Simulation summary

Calculations on the C–O complex (C_P–O_P) in indium monophosphide with HSE06 yield a net magnetic moment of the defect with charge 0 of 0 μB.
With r²SCAN+rVV10, we obtain for a Pd(001)/Sr2TiO4(001) stack (remark: this method failed a lab check: a work of adhesion's change between two substrates) a reversible work per unit area to separate the interface into two free surfaces of 1.24 J/m^2, an adhesion energy W_ad (capped at twice the metal's surface energy) of 1.24 J/m^2 and a Young's contact angle of 114 degrees.
Calculations on BaCaBiBr [R-3m, rhombohedral] (-4.5% uniaxial strain along [1-100]) with TASK yield a computed minimum direct band gap of 3.015 eV.
With r2SCAN, we obtain for Zr2Ti2SbAs [I4mm, tetragonal] an average Bader volume of Zr of 17.0 Å3, an average Bader volume of Ti of 13.4 Å3, an average Bader volume of Sb of 29.3 Å3 and an average Bader volume of As of 24.8 Å3.
Calculations on gallium monoarsenide [P63/mmc, hexagonal] with r2SCAN yield a D_calc of 6.283 g/cm^3, a ⟨d_NN⟩ of 2.675 angstrom, an a-axis length of 3.736 angstrom, a lattice parameter c of 6.324 angstrom and a closest interatomic contact involving gallium of 2.675 angstrom. As measured, GaAs (zincblende, F-43m) has a density of 5.35 g/cm³ (300 K).
With HSE06, we obtain for a random alloy of In1.25Sc0.75O3 [Ia-3] a computed electronic band gap E_g with SOC included of 3.85 eV.
With r2SCAN, we obtain for MgFeRh4Al2 [P4/mmm, tetragonal] (remark: metallic, and in good metals electrons carry most of the heat) a Pugh ratio (K/G) of 1.76, a longitudinal wave velocity of 6.36 km s⁻¹, a sound velocity v_T (shear mode) of 3.62 km s⁻¹, an average elastic wave velocity v_m of 4.02 km s⁻¹, a Debye characteristic temperature of 503 K and a minimum phonon thermal conductivity of 1.3 W/m·K.
Calculations on BiICl2 [C2/m, monoclinic] with r²SCAN+rVV10 yield a computed band-gap energy of 2.9 eV.
With r²SCAN+rVV10, we obtain for HgSnSTe [I-4m2, tetragonal] an optical reflectivity at a wavelength of 589 nm of 53.70 %, a refractive index n (λ = 589 nm) of 3.765, an extinction coefficient k at 589 nm of 3.134, a refractive index n (λ = 193 nm) of 1.267 and an extinction coefficient k at 193 nm of 1.594.
Calculations on Hf2CSb [P63/mmc, hexagonal] with PBEsol yield a net spin moment of 0.0 μ_B/atom.
Calculations on Y4Ru3Pt [Pmmm, orthorhombic] with r2SCAN yield an atomic volume of 20 Å³ per atom.
With SOGGA, we obtain for L12 Ni3Co [Pm-3m] (+2.4% biaxial strain in the (001) plane) a wavenumber of the lowest-lying optical phonon at the Brillouin zone centre (negative if imaginary) of 182.6 cm-1.
With r²SCAN+rVV10, we obtain for Ta4MoS10 [Cm, monoclinic] a 5d-projected local density of states at the Fermi level per eV per tantalum atom of 0.53, a 4d-projected local density of states at the Fermi level per eV per molybdenum atom of 0.38 and a 3p-projected local density of states at the Fermi level per eV per sulfur atom of 0.076.
Calculations on V6CS2 [C2/m, monoclinic] with r2SCAN yield a 3d-projected local density of states at the Fermi level per eV per vanadium atom of 0.87, a 2p-projected local density of states at the Fermi level per eV per carbon atom of 0.052 and a 3p-projected local density of states at the Fermi level per eV per sulfur atom of 0.077.
With r2SCAN, we obtain for CrNi7 [P4/mmm] a ratio of absorption cross-section to particle volume for a small sphere suspended in water at wavelengths of 400 to 700 nm of 11 μm²/μm³ and a ratio of absorption cross-section to particle volume for a small sphere suspended in water at wavelengths of 700 to 1350 nm of 3.2 μm²/μm³.
Calculations on CaSnS3 [R-3, rhombohedral] with r2SCAN yield a 15 component of the elastic stiffness tensor in Voigt notation of 8.8 GPa.